GGA-PBEsol run on monoclinic Nb16V15TeO80 [Cm] finished: cell volume V = 3689 Å³, number of atoms in the cell = 224
r²SCAN run on tetragonal Fe4Co4Ni5 [I4/m] finished: unit-cell volume (26 atoms) = 286.7 Å³
SevenNet-l3i5 (machine-learned potential) run on orthorhombic TaW2 [Fmmm] finished: unit cell volume (Z = 4) = 201.3 Å³, volume per atom = 16.78 Å³
r2SCAN+rVV10 run on tetragonal ordered AlSb0.8P0.2 [I4/mmm] finished: unit cell volume (20 atoms) = 439.0 Å³
GGA-PBEsol run on orthorhombic Ba4CuAgO8 [Cmmm] finished: unit cell volume = 421.7 Å³, number of formula units Z = 2
GGA-PBEsol run on trigonal In4Al2PSb5 [P3m1] finished: conventional cell volume (Z = 1) = 373.3 Å³, volume per atom = 31.11 Å³
SevenNet-0 (machine-learned potential) run on NaAu2PO4 [I-42m] finished: unit-cell volume = 226.5 Å³, number of formula units Z = 2, volume per atom = 14.16 Å³
GGA-PBE run on CrRhAs [P-62m] finished: unit-cell volume = 134.4 Å³, number of atoms in the cell = 9
MEAM (force field) run on cubic CoV [Pm-3m] finished: volume of the conventional unit cell = 22.66 Å³, number of formula units Z = 1, volume per atom = 11.33 Å³
SevenNet-l3i5 (machine-learned potential) run on monoclinic ZrTi5N6 [C2/m] finished: unit-cell volume = 241.1 Å³, number of formula units Z = 2
HSE06+D3 run on rhombohedral CdGaPS [R3m] finished: unit cell volume (hexagonal axes) = 261.6 Å³, number of atoms in the cell = 12
r²SCAN run on cubic Hf4C3O [Pm-3m] finished: unit cell volume = 97.92 Å³, number of atoms in the cell = 8, volume per atom = 12.24 Å³